Computed values

[r²SCAN] orthorhombic ZrCu₂ (Cmcm): nearest neighbours (Cu–Cu) = 2.60 Å, nearest neighbours (Zr–Cu) = 2.70 Å
[MACE-MPA-0 (machine-learned potential)] monoclinic K₃Na₃O₂S (Cm): bulk modulus = 19 GPa
[HSE06 + SOC] titanium dioxide-II (Pbcn), valence-band holes: Seebeck coefficient at 900 K (doping 1e+18 per cm³) = 821 μV/K, Seebeck coefficient at 900 K (doping 1e+19 per cm³) = 623 μV/K, Seebeck coefficient at 900 K (doping 1e+20 per cm³) = 426 μV/K, Seebeck coefficient at 900 K (doping 1e+21 per cm³) = 242 μV/K
[r2SCAN + SOC] SrGaAlTe4 (P4/nbm), holes (remark: The undoped crystal's own electrons and holes change the coefficient by 10 μV/K or more up to 10¹⁸ per cm³ at 900 K, and the second set's often at heavier doping and lower temperature too. Those values hang on the gap, and on giving electrons and holes the same relaxation time. r2SCAN usually makes a gap too narrow. HSE06 gives these bands a gap of 1.33 eV): highest power factor over relaxation time (300 K) = 7.6 ×10¹⁰ W/(m K² s), highest power factor over relaxation time (600 K) = 21 ×10¹⁰ W/(m K² s), highest power factor over relaxation time (900 K) = 30 ×10¹⁰ W/(m K² s)
[r²SCAN] orthorhombic Ca₄Pd₃Ge (Pmm2): resistivity times mean free path along worst axis = 89.5 ×10⁻¹⁶ Ω m²
[Boltzmann equation in PET-OMAD, on a structure that the potential relaxed and DFT didn't] rhombohedral Cd₆InSb₄I₃ (R3), temperature: 300: mean lattice thermal conductivity at 300 K by the Boltzmann equation in a learned potential = 0.76 W/(m K), lattice thermal conductivity in its best direction at 300 K by the Boltzmann equation in a learned potential = 0.77 W/(m K), lattice thermal conductivity in its worst direction at 300 K by the Boltzmann equation in a learned potential = 0.73 W/(m K), ratio of the best direction's lattice thermal conductivity to the worst's at 300 K by the Boltzmann equation in a learned potential = 1.06, mean lattice thermal conductivity with one isotope of each element at 300 K by the Boltzmann equation in a learned potential = 0.76 W/(m K), mean width of the phonons, as a share of their frequency, at 300 K by the Boltzmann equation in a learned potential = 7.01 %
[HSE06 + SOC] CsSi(P2O7)F (P21), electrons: highest power factor over relaxation time (300 K) = 3.0 ×10¹⁰ W/(m K² s), highest power factor over relaxation time (600 K) = 8.1 ×10¹⁰ W/(m K² s), highest power factor over relaxation time (900 K) = 14 ×10¹⁰ W/(m K² s)
[r2SCAN+rVV10] tetragonal CsBeP (P4/nmm): nearest neighbours (Be–P) = 2.27 Å, nearest neighbours (Cs–P) = 3.37 Å
[r2SCAN shifted to the HSE06 gap] monoclinic Cu₂TiS₃ (Cc): calculated onset above band gap = 0.18 eV, onset of direct absorption at 10 per μm = 1.67 eV, direct absorption at 589 nm = 31 per μm, efficiency of an ideal solar cell 0.5 μm thick by direct absorption = 26.6 %
[r²SCAN] hexagonal Cu₆ZnAl (P6̄m2): formation energy = -0.14 eV/atom
[r²SCAN] tetragonal SnPbSi₆ (P4̄2m) (remark: without LO-TO splitting): highest zone-center phonon = 452 cm-1
[HSE] tetragonal strontium metatantalate (P4/mmm): calculated band gap = 3.56 eV [measured: SrTa2O6 (orthorhombic, Pnma): band gap 4.4 eV]
[DD-PBE0] monoclinic magnesium phosphide (C2/m), -2.4% biaxial strain parallel to (001): calculated band gap = 1.91 eV [measured: unstrained Mg3P2 (Ia-3): band gap 1.6 eV (approximate value)]
[rev-vdW-DF2] monoclinic TaNbVSi₆ (P2): density of states within about 0.2 eV of the Fermi level = 0.415 states/eV per atom
[optB86b-vdW] SnGeSeTe (Pmc21): volume = 27.7 Å³/atom
[r²SCAN] tetragonal BaNi₂SbAs (I4mm): states at the Fermi level per eV per atom of its element (Ba 5d) = 0.53, states at the Fermi level per eV per atom of its element (Ni 3d) = 0.78, states at the Fermi level per eV per atom of its element (Sb 5s) = 0.035, states at the Fermi level per eV per atom of its element (Sb 5p) = 0.54, states at the Fermi level per eV per atom of its element (As 4s) = 0.024, states at the Fermi level per eV per atom of its element (As 4p) = 0.54